Simulation summary

1. Cd(SH)I (Pmn2<sub>1</sub>): r2SCAN+rVV10 EFG V<sub>zz</sub> (S) 10.8 ×10²¹ V/m², S-site field-gradient asymmetry parameter 0.09, magnitude of C<sub>Q</sub>(S) 18.1 MHz, highest NQR transition frequency for S 9.08 MHz, EFG V<sub>zz</sub> (I) -22.5 ×10²¹ V/m², I-site field-gradient asymmetry parameter 0.81
2. K<sub>2</sub>UTaO<sub>6</sub> (Fm-3m): r2SCAN+U EFG V<sub>zz</sub> (K) 0.00 ×10²¹ V/m², EFG V<sub>zz</sub> (U) 0.00 ×10²¹ V/m², EFG V<sub>zz</sub> (Ta) 0.00 ×10²¹ V/m², EFG V<sub>zz</sub> (O) 1.69 ×10²¹ V/m², O-site field-gradient asymmetry parameter 0.00, magnitude of C<sub>Q</sub>(O) 1.05 MHz
3. Sc2AgAu (P4/mmm): r2SCAN meta-GGA EFG V<sub>zz</sub> (Sc) 0.62 ×10²¹ V/m², Sc-site field-gradient asymmetry parameter 0.95, magnitude of C<sub>Q</sub>(Sc) 3.31 MHz, highest NQR transition frequency for Sc 0.641 MHz, EFG V<sub>zz</sub> (Ag) -2.34 ×10²¹ V/m², Ag-site field-gradient asymmetry parameter 0.00
4. Mg<sub>2</sub>Au<sub>4</sub>ZnGe (R-3m): r2SCAN meta-GGA EFG V<sub>zz</sub> (Mg) 0.09 ×10²¹ V/m², Mg-site field-gradient asymmetry parameter 0.00, magnitude of C<sub>Q</sub>(Mg) 0.455 MHz, highest NQR transition frequency for Mg 0.137 MHz, EFG V<sub>zz</sub> (Zn) -0.12 ×10²¹ V/m², Zn-site field-gradient asymmetry parameter 0.00
5. NH<sub>4</sub>Sb<sub>4</sub>F<sub>13</sub> (I-4): r2SCAN meta-GGA EFG V<sub>zz</sub> (N) -0.30 ×10²¹ V/m², N-site field-gradient asymmetry parameter 0.00, magnitude of C<sub>Q</sub>(N) 0.146 MHz, highest NQR transition frequency for N 0.110 MHz, EFG V<sub>zz</sub> (H) 3.09 ×10²¹ V/m², H-site field-gradient asymmetry parameter 0.01
6. LaAc(BO3)2 (C2/c): r2SCAN meta-GGA EFG V<sub>zz</sub> (B) 2.67 ×10²¹ V/m², B-site field-gradient asymmetry parameter 0.07, magnitude of C<sub>Q</sub>(B) 2.62 MHz, highest NQR transition frequency for B 1.31 MHz
7. Y<sub>4</sub>NiTeSe<sub>2</sub> (P2/m): r2SCAN+rVV10 EFG V<sub>zz</sub> (Ni) -4.23 ×10²¹ V/m², Ni-site field-gradient asymmetry parameter 0.73, magnitude of C<sub>Q</sub>(Ni) 16.6 MHz, highest NQR transition frequency for Ni 8.99 MHz, EFG V<sub>zz</sub> (Te) 3.78 ×10²¹ V/m², Te-site field-gradient asymmetry parameter 0.25
8. Sc<sub>3</sub>ZrSb<sub>4</sub> (Cmmm): r2SCAN+rVV10 EFG V<sub>zz</sub> (Zr) 0.82 ×10²¹ V/m², Zr-site field-gradient asymmetry parameter 0.21, magnitude of C<sub>Q</sub>(Zr) 3.49 MHz, highest NQR transition frequency for Zr 1.04 MHz